{"formula": "calcium bismuth oxide (CaBi2O6)", "sg": "P-31m, No. 162", "xc": "r2SCAN+rVV10", "cell volume (Z = 1) [Å³]": 130.6, "volume per atom [Å³]": 14.51}
{"formula": "sodium silver cadmium selenide (NaAgCdSe2)", "sg": "P3m1, No. 156", "xc": "DFT-PBEsol", "cell volume [Å³]": 117.0, "number of atoms in the cell": 5}
{"formula": "aluminum phosphide (AlP)", "sg": "P-6m2, No. 187", "xc": "DFT-r2SCAN", "cell volume [Å³]": 33.26, "number of atoms in the cell": 2}
{"formula": "cesium lithium oxide (CsLiO)", "sg": "Pnma, No. 62", "xc": "DFT-r2SCAN", "cell volume [Å³]": 233.2, "number of formula units Z": 4}
{"formula": "intermetallic MnWIr6", "sg": "P-6m2, No. 187", "xc": "HSEsol", "remark": "not the ground state", "cell volume [Å³]": 111.1, "number of atoms in the cell": 8}
{"formula": "lead lutetium oxide (Pb2Lu2O7)", "sg": "Fd-3m, No. 227", "xc": "DFT-r2SCAN", "cell volume [Å³]": 1177, "number of atoms in the cell": 88, "volume per atom [Å³]": 13.38}
{"formula": "molybdenum manganese ruthenium boride (Mo5MnRu10B4)", "sg": "P4/m, No. 83", "xc": "DFT-PBE", "cell volume [Å³]": 255.4, "number of atoms in the cell": 20, "volume per atom [Å³]": 12.77}
{"formula": "Mg2Cd2SeS3", "sg": "Cm", "xc": "DFT-PBEsol", "cell volume (16 atoms) [Å³]": 391.5, "volume per atom [Å³]": 24.47}
{"formula": "Te15SeO48", "sg": "R-3, No. 148", "xc": "r2SCANh", "cell volume (hexagonal axes, Z = 3) [Å³]": 2162, "volume per atom [Å³]": 11.26}
{"formula": "W2Se3Te", "sg": "Pmn21", "xc": "rev-vdW-DF2", "cell volume (12 atoms) [Å³]": 262.3}
{"formula": "Rb2AsPS4", "sg": "P1, No. 1", "xc": "DFT-HSE06", "cell volume [Å³]": 259.9, "number of atoms in the cell": 8}
{"formula": "NaTlCdF6", "sg": "P42nm", "xc": "DFT-r2SCAN", "cell volume (Z = 2) [Å³]": 273.2, "volume per atom [Å³]": 15.18}
{"formula": "C10O10Mn2", "sg": "C2/c, No. 15", "xc": "r2SCAN+rVV10", "cell volume (88 atoms) [Å³]": 1262}
{"formula": "francium indium sulfide (Fr3InS3)", "sg": "C2/m, No. 12", "xc": "r2SCAN+rVV10", "cell volume [Å³]": 1070, "number of atoms in the cell": 28}
{"formula": "lithium bismuth oxide (LiBiO3)", "sg": "R-3c, No. 167", "xc": "DFT-r2SCAN", "cell volume (hexagonal axes) [Å³]": 355.8, "number of atoms in the cell": 30}
{"formula": "intermetallic Mn2Co4ZnIn", "sg": "P4/mmm, No. 123", "xc": "DFT-PBEsol", "cell volume [Å³]": 95.03, "number of atoms in the cell": 8}
{"formula": "Zr3SbO8", "sg": "P1, No. 1", "xc": "DFT-r2SCAN", "cell volume (Z = 2) [Å³]": 290.6}
{"formula": "Co2AgSn4", "sg": "R-3m", "xc": "DFT-PBEsol", "cell volume (hexagonal axes) [Å³]": 401.5, "number of atoms in the cell": 21}
{"formula": "strontium gallium selenide (Sr3Ga2Se6)", "sg": "I4/mmm, No. 139", "xc": "DFT-PBEsol", "cell volume [Å³]": 589.5, "number of formula units Z": 2}
{"formula": "BrCl3O", "sg": "P21/m, No. 11", "xc": "rev-vdW-DF2", "cell volume (Z = 2) [Å³]": 265.8}
{"formula": "YCu2O4", "sg": "I41/a", "xc": "r2SCAN+rVV10", "cell volume [Å³]": 300.7, "number of formula units Z": 4}
{"formula": "aluminum cobalt germanide (AlCo3Ge2)", "sg": "P6/mmm, No. 191", "xc": "DFT-PBEsol", "cell volume (6 atoms) [Å³]": 80.28}
{"formula": "intermetallic Mn6Rh5Pt", "sg": "Cmmm, No. 65", "xc": "DFT-r2SCAN", "cell volume (Z = 2) [Å³]": 340.1}
{"formula": "GeSi4H2Br", "sg": "C2/m, No. 12", "xc": "r2SCAN+rVV10", "cell volume [Å³]": 662.1, "number of atoms in the cell": 32, "volume per atom [Å³]": 20.69}